First-principles data

tau1-Fe3Al3Si2 | r2SCAN | density: 5.10 g/cm³ | energy above the convex hull of competing phases: 58 meV per atom | cohesive energy E_c: 4.48 eV per atom | DOS at E_F: 0.07 per eV per atom
GaAl3As4 [#115] | r2SCAN | density: 4.09 g/cm³ | energy above the convex hull of competing phases: 2 meV per atom | cohesive energy E_c: 3.72 eV per atom
NaCa2NiCl3 [P4/mmm] | r2SCAN+rVV10 | density: 2.61 g/cm³ | energy above the convex hull of competing phases: 339 meV per atom | cohesive energy E_c: 3.56 eV per atom
a-Ta2O5–GeO2 (75.4 mol% Ta2O5, 24.6 mol% GeO2) | r2SCAN+rVV10 (remark: a learned potential made the glass) | density: 6.909 g/cm³ | elastic modulus: 82.872 GPa | average cation CN: 5.328 | avg. bond length: 1.924 Å | energy of formation ΔE_f: -2.857 eV per atom
MoReSe4 [P21/m] | r2SCAN+D3(BJ) | density: 7.970 g/cm³ | mean nearest-neighbour (NN) spacing: 2.509 Å | a: 5.900 Å | b lattice parameter: 3.284 Å | unit-cell parameter c: 12.92 Å | lattice parameter β (conventional cell): 95.44 °
YZr2Te3 [#187] | r2SCAN+rVV10 | density: 7.07 g/cm³ | energy above the convex hull of competing phases: 53 meV per atom | cohesive energy E_c: 5.18 eV per atom | DOS at E_F: 0.23 per eV per atom
CuCoAuSe3 [Pm] | r2SCAN+rVV10 | density: 8.91 g/cm³ | energy above the convex hull of competing phases: 71 meV per atom | cohesive energy E_c: 3.70 eV per atom | DOS at E_F: 0.34 per eV per atom
Y2CTe [#166] | r2SCAN+rVV10 | density: 5.93 g/cm³ | cohesive energy E_c: 5.83 eV per atom | DOS at E_F: 0.085 per eV per atom
Pr3Ge2Si2 [#71] | r2SCAN | density: 6.26 g/cm³ | energy above the convex hull of competing phases: 5 meV per atom | DOS at E_F: 0.32 per eV per atom
YMg3AsP2 [#160] | r2SCAN+rVV10 | density: 3.38 g/cm³ | energy above the convex hull of competing phases: 58 meV per atom | cohesive energy E_c: 3.90 eV per atom
a-HfO2–Ta2O5 (78 mol% HfO2, 22 mol% Ta2O5) | r2SCAN+rVV10 (remark: a learned potential made the glass) | density: 9.081 g/cm³ | elastic modulus: 134.952 GPa | average cation CN: 6.311 | avg. bond length: 2.068 Å | energy of formation ΔE_f: -3.463 eV per atom
MoPO4 [#62] | r2SCAN | density: 4.77 g/cm³ | energy above the convex hull of competing phases: 11 meV per atom | cohesive energy E_c: 5.54 eV per atom
Pb2Ta2O7 [C2/c] | r2SCAN+rVV10 | density: 9.45 g/cm³ | energy above the convex hull of competing phases: 45 meV per atom | cohesive energy E_c: 6.41 eV per atom
Cs3KLi2(PO4)2 [P1] | r2SCAN | density: 4.17 g/cm³ | energy above the convex hull of competing phases: 32 meV per atom | cohesive energy E_c: 4.64 eV per atom
SbGaCl6 [#148] | r2SCAN | density: 3.432 g/cm³ | mean nearest-neighbour (NN) spacing: 2.418 Å | a: 6.274 Å | unit-cell parameter c: 17.21 Å | mean first-shell distance at the Cl site: 2.382 Å
BeGeSb2 [#122] | r2SCAN+rVV10 | density: 5.37 g/cm³ | energy above the convex hull of competing phases: 16 meV per atom | cohesive energy E_c: 3.36 eV per atom
Sc2N [P-3m1] | r2SCAN | density: 3.551 g/cm³ | mean nearest-neighbour (NN) spacing: 2.225 Å | a: 3.226 Å | unit-cell parameter c: 5.391 Å | average distance from the N site to its 6 nearest neighbors: 2.225 Å
Ag2ZnF5 [Cc] | r2SCAN | density: 5.75 g/cm³
MnHfO3 [R-3] | r2SCAN+U | density: 7.66 g/cm³ | energy above the convex hull of competing phases: 31 meV per atom
MgReN3 [Cc] | r2SCAN | density: 4.87 g/cm³ | cohesive energy E_c: 5.07 eV per atom
Ac2Ti3O9 [#140] | r2SCAN | density: 6.71 g/cm³ | energy above the convex hull of competing phases: 20 meV per atom | cohesive energy E_c: 6.89 eV per atom
Sr2CaWO6 [#14] | r2SCAN | density: 5.94 g/cm³ | energy above the convex hull of competing phases: -44 meV per atom | cohesive energy E_c: 6.12 eV per atom
BaLaTiNbO6 [#43] | PBEsol | density: 6.66 g/cm³ | energy above the convex hull of competing phases: 64 meV per atom | DOS at E_F: 0.34 per eV per atom
ScIr2O6 [P-31m] | r2SCAN | density: 8.56 g/cm³ | energy above the convex hull of competing phases: 110 meV per atom | cohesive energy E_c: 5.52 eV per atom | DOS at E_F: 0.45 per eV per atom
LiGeP [#160] | r2SCAN | density: 3.237 g/cm³ | mean nearest-neighbour (NN) spacing: 2.501 Å | a: 3.579 Å | unit-cell parameter c: 15.33 Å | average distance from the Li site to its 14 nearest neighbors: 3.205 Å
K2Zn21Se22 [#6] | r2SCAN+rVV10 | density: 5.14 g/cm³ | energy above the convex hull of competing phases: 27 meV per atom | cohesive energy E_c: 2.99 eV per atom
amorphous Si58Ca34Al8 oxynitride with 32% N | r2SCAN+rVV10 (remark: a learned potential made the glass) | density: 2.913 g/cm³ | elastic modulus: 114.903 GPa | average cation CN: 4.765 | avg. bond length: 2.018 Å | energy of formation ΔE_f: -2.529 eV per atom
LiLaAgTe4 [#129] | r2SCAN+rVV10 | density: 6.36 g/cm³ | energy above the convex hull of competing phases: 38 meV per atom | cohesive energy E_c: 3.67 eV per atom | DOS at E_F: 0.24 per eV per atom
AgZn3InS5 [#20] | r2SCAN | density: 4.49 g/cm³ | energy above the convex hull of competing phases: 18 meV per atom | cohesive energy E_c: 3.25 eV per atom
Sc9Ti13N26 [C2/m] | r2SCAN | density: 4.41 g/cm³ | energy above the convex hull of competing phases: 43 meV per atom | cohesive energy E_c: 6.47 eV per atom | DOS at E_F: 0.10 per eV per atom
ScTi2GeN2 [#194] | r2SCAN | density: 5.45 g/cm³ | energy above the convex hull of competing phases: 37 meV per atom | cohesive energy E_c: 6.05 eV per atom | DOS at E_F: 0.40 per eV per atom
barium uranate(IV) [#62] | r2SCAN | density: 8.15 g/cm³ | energy above the convex hull of competing phases: -31 meV per atom | cohesive energy E_c: 6.62 eV per atom; vs measured: BaUO3 (cubic perovskite, Pm-3m): density 8.25 g/cm³